Simulation summary

compound, symmetry, functional, plasma frequency [eV], rms Fermi velocity [×10⁵ m/s], resistivity times mean free path [×10⁻¹⁶ Ω m²], lowest plasma frequency [eV], highest plasma frequency [eV], resistivity times mean free path along best axis [×10⁻¹⁶ Ω m²]
HfSc3Zn4, "P4/mmm, tetragonal", r²SCAN, 3.46, 3.23, 15.5, 2.58, 3.83, 12.7
Fe3Nb2Ru, "R-3m, rhombohedral", r²SCAN, 2.23, 1.82, 21.1, 2.06, 2.31, 19.4
Ir3MnRu, "C2/m, monoclinic", r²SCAN, 3.70, 2.90, 11.5, 2.41, 4.69, 7.95
Al4Ba2GaIn3, "P-4m2, tetragonal", r²SCAN, 3.41, 7.13, 32.5, 2.01, 3.92, 25.2